Formula & Symmetry & Method & E$_{coh}$ (RPA) [eV/atom] \\
\hline
HfSnF$_{6}$ & R-3 & the RPA on formation and cohesion (on r2SCAN's orbitals) & 5.00 \\